Simulation summary

Task: estimate the CHGNet 0.3.0 (machine-learned potential) result for Al1 F5 Mn1 (Immm) (+1.6% biaxial strain in the (100) plane).
Answer: min. optical phonon freq. at Γ (imag. as negative) 38.90 1/cm

Q: What does PBEsol give for As2 Ba1 Cu4 (R-3m)?
A: The min. optical phonon freq. at Γ (imag. as negative) is 53.22 1/cm.

Q: What does r2SCAN give for Hf2 In2 N1 (R-3m) (at 12 GPa)?
A: The min. optical phonon freq. at Γ (imag. as negative) is 59.02 1/cm.

Task: estimate the HISS result for VCu3 (Pm-3m) (on the lattice of VIr3).
Answer: min. optical phonon freq. at Γ (imag. as negative) 148.2 1/cm

Task: estimate the PET-OMat-S (machine-learned potential) result for Pt5Ni4Co (P4/mmm).
Answer: min. optical phonon freq. at Γ (imag. as negative) 44.53 1/cm

Task: estimate the r2SCAN result for Ge6Se2Te3S (C2).
Answer: min. optical phonon freq. at Γ (imag. as negative) -75.31 1/cm

Q: What does PET-OMat-S (machine-learned potential) give for CuCd2Zn3O6 (R3)?
A: The min. optical phonon freq. at Γ (imag. as negative) is 62.50 1/cm.

Task: estimate the r2SCAN result for Ag1 Cu2 I4 (P-42m) (+2.4% biaxial strain in the (001) plane, other dimensions held).
Answer: min. optical phonon freq. at Γ (imag. as negative) 43.06 1/cm